TaMoAs₂ (#44) was studied in DFT (r2SCAN), where its lowest zone-centre optic mode frequency (negative when imaginary) equals 124.8 cm-1, its directionally averaged linear coefficient of thermal expansion (CTE) at 300 K equals 6.338 ppm/°C, its overall Grueneisen parameter (T = 300 K) equals 1.565, its Cp(300 K) equals 94.20 J/(mol K) and its absolute entropy at 298.15 K equals 119.48 J/(mol K).
Within DFT (r2SCAN), Y₃In₄Ge (#140) is found to have a distance to the convex hull of 42 meV atom⁻¹, a cohesive energy (E_coh) of 3.88 eV per atom, a total DOS at the Fermi energy of 0.47 per eV per atom, a band value of the electronic specific heat coefficient of 8.80 mJ/(mol K²) and a density ρ of 6.66 g/cm^3.
Within DFT (r2SCAN), D019 WCo₃ is found to have a 50 K vibrational entropy of 5.2 J/(mol K), a 100 K vibrational entropy of 27.2 J/(mol K), a 200 K vibrational entropy of 74.4 J/(mol K), a 298 K vibrational entropy of 109.2 J/(mol K), a 600 K vibrational entropy of 176.0 J/(mol K) and a 1000 K vibrational entropy of 226.0 J/(mol K).
Within DFT (r2SCAN), Ti₂Nb₃Al₃ (#47) is found to have a distance to the convex hull of 65 meV atom⁻¹, a cohesive energy (E_coh) of 5.25 eV per atom, a total DOS at the Fermi energy of 0.73 per eV per atom, a band value of the electronic specific heat coefficient of 13.84 mJ/(mol K²) and a density ρ of 5.64 g/cm^3.
MgHgSe₂ (#8) was studied in r2SCAN+rVV10, where its 50 K vibrational entropy equals 34.8 J/(mol K), its 100 K vibrational entropy equals 73.6 J/(mol K), its 200 K vibrational entropy equals 129.6 J/(mol K), its 298 K vibrational entropy equals 166.8 J/(mol K), its 600 K vibrational entropy equals 234.8 J/(mol K) and its 1000 K vibrational entropy equals 285.2 J/(mol K).
Within DFT (r2SCAN), BaRuIn₃ (#221) is found to have a distance to the convex hull of 63 meV atom⁻¹, a cohesive energy (E_coh) of 3.50 eV per atom, a total DOS at the Fermi energy of 0.55 per eV per atom, a band value of the electronic specific heat coefficient of 6.55 mJ/(mol K²) and a density ρ of 6.94 g/cm^3.
Within DFT (r2SCAN), MgAu₄Al₂ (#194) is found to have a distance to the convex hull of 42 meV atom⁻¹, a cohesive energy (E_coh) of 3.63 eV per atom, a total DOS at the Fermi energy of 0.20 per eV per atom, a band value of the electronic specific heat coefficient of 3.29 mJ/(mol K²), a density ρ of 12.15 g/cm^3 and a ΔEf with SOC of -0.421 eV per atom.
Within PBEsol+DMFT, Cu₃InS₆ (#65) is found to have a linear specific heat coefficient γ of 11.00 mJ/(mol K²).
Within DFT (r2SCAN), Sc2Ru5ZnSi2 (P4/mbm) is found to have a distance to the convex hull of 28 meV atom⁻¹, a cohesive energy (E_coh) of 5.64 eV per atom, a total DOS at the Fermi energy of 0.57 per eV per atom, a band value of the electronic specific heat coefficient of 13.4 mJ/(mol K²) and a density ρ of 8.06 g/cm^3.
Within r2SCAN+U+rVV10, CuIBr (#14) is found to have a distance to the convex hull of 58 meV atom⁻¹, a total DOS at the Fermi energy of 0.64 per eV per atom, a band value of the electronic specific heat coefficient of 4.56 mJ/(mol K²), a density ρ of 5.12 g/cm^3 and a ΔEf with SOC of -0.297 eV per atom.
CrVO4-type InPO4 (Cmcm) was studied in DFT (r2SCAN), where its 50 K vibrational entropy equals 6.6 J/(mol K), its 100 K vibrational entropy equals 24.6 J/(mol K), its 200 K vibrational entropy equals 64.8 J/(mol K), its 298 K vibrational entropy equals 100.2 J/(mol K), its 600 K vibrational entropy equals 180.6 J/(mol K) and its 1000 K vibrational entropy equals 250.2 J/(mol K).
Within PBEsol+DMFT, NiAu (#166) is found to have a linear specific heat coefficient γ of 26.86 mJ/(mol K²).
Within first-order quasi-harmonic phonons in HSE06 (with r2SCAN's k-mesh correction), schiavinatoite (NbBO₄) is found to have a mean linear thermal expansivity αV/3 at 300 K from HSE06 of 3.2 ppm/°C, a linear expansion coefficient α averaged over 300–1000 K with the HSE06 hybrid functional of 4.7 ppm/°C, a Grüneisen γ (300 K, HSE06) of 0.93, a HSE06-calculated thermal pressure slope αV·KT at 300 K of 2.57 MPa/K, a HSE06 bulk modulus (Reuss average) at 300 K of 267.4 GPa and a Cp(300 K) from HSE06 of 88.8 J/(mol K).
Within DFT (r2SCAN), CaRhGe₂ (#71) is found to have a distance to the convex hull of 73 meV atom⁻¹, a cohesive energy (E_coh) of 4.50 eV per atom, a total DOS at the Fermi energy of 0.50 per eV per atom, a band value of the electronic specific heat coefficient of 4.76 mJ/(mol K²) and a density ρ of 6.21 g/cm^3.
BaMgSn (#62) was studied in DFT (r2SCAN), where its isochoric molar heat capacity at 50 K equals 35.7 J/(mol K), its isochoric molar heat capacity at 100 K equals 58.2 J/(mol K), its isochoric molar heat capacity at 200 K equals 69.6 J/(mol K), its isochoric molar heat capacity at 298 K equals 72.3 J/(mol K), its isochoric molar heat capacity at 600 K equals 74.1 J/(mol K) and its isochoric molar heat capacity at 1000 K equals 74.7 J/(mol K).
Sc₅CuIn₃ (#193) was studied in DFT (r2SCAN), where its distance to the convex hull equals 37 meV atom⁻¹, its cohesive energy (E_coh) equals 3.91 eV per atom, its total DOS at the Fermi energy equals 0.77 per eV per atom, its band value of the electronic specific heat coefficient equals 16.29 mJ/(mol K²) and its density ρ equals 5.28 g/cm^3.